Pt2SnPdSe8 (space group P-1) by r²SCAN+D3(BJ) -> volume 22 Å³/atom
Pd8Cu2Se (space group Immm) by r2SCAN -> mean Bader charge (Pd) -0.07 e, mean Bader charge (Cu) 0.27 e, mean Bader charge (Se) 0.01 e
LiAm2RuO6 (space group P21/c) by r2SCAN -> nearest neighbours (Li–O) 1.97 Å, nearest neighbours (Ru–O) 1.97 Å, nearest neighbours (Am–O) 2.29 Å
Na2Ho2B2TeO10 (space group P2_1/c, No. 14) by r2SCAN -> hole mass (at 3° from a) 6.8 m_e, hole mass (along b) 32 m_e, hole mass (at 3° from the normal to the ab plane) 40 m_e
Ba3Sr3SnGeO2 (space group R-3m, No. 166) by LAK -> volume 30 Å³/atom
Li2ZnGeSe4 (space group Pc, No. 7), calculated at 300 K by r2SCAN -> frequency below which heat is carried in 100 nm grains (50%) 41 cm-1, frequency below which heat is carried in 100 nm grains (90%) 85 cm-1
β-NiB4O7 by r²SCAN+U -> Neel temperature 1.1 K, mean field temperature 8.5 K, Curie Weiss temperature -9.3 K
diamond (C), P–vacancy pair by r2SCAN -> transition level above valence band (+1/0) -0.07 eV, transition level above valence band (0/-1) 0.66 eV
Zr2Zn3In (space group Fmmm, No. 69) by r2SCAN -> nearest neighbours (Zn–Zn) 2.46 Å, nearest neighbours (Zn–In) 2.62 Å, nearest neighbours (Zr–Zn) 2.94 Å, nearest neighbours (Zr–In) 3.03 Å
CaMg2Au4 (space group I4/mmm, No. 139) by PBEsol+SOC -> superconducting temperature at other mu star (0.10) 0.00 K, superconducting temperature at other mu star (0.16) 0.00 K
Ba2SiSe4 (space group P2_1/m, No. 11), calculated at 600 K by r²SCAN+rVV10 -> median free path (heat carriers) 6.9 nm, median speed (heat carriers) 1.7 km/s, median lifetime (heat carriers) 3.5 ps
MnSc6O12 (space group R-3) by r²SCAN+U -> energy above hull 111 meV/atom, density 4.12 g/cm³
CeNi5B2 (space group Immm) by r2SCAN -> absorption of a small sphere in water (400 to 700 nm) 13 μm²/μm³, absorption of a small sphere in water (700 to 1350 nm) 3.2 μm²/μm³
In2Al3GaAs4P2 (space group Cm) by PET-OMat-S+D3(BJ) (machine-learned potential) (remark: without LO-TO splitting) -> highest zone-center phonon 386 cm-1
Ga2GeSb (space group I-42d, No. 122) by r²SCAN+rVV10 -> reflectance (450 nm) 29 %, reflectance (550 nm) 25 %, reflectance (633 nm) 16 %, reflectance (650 nm) 18 %
Sc2PN (space group P4/mmm, No. 123), at a pressure of 3 GPa by optB88-vdW -> lowest optical phonon at the zone centre (negative if imaginary) -145.3 cm⁻¹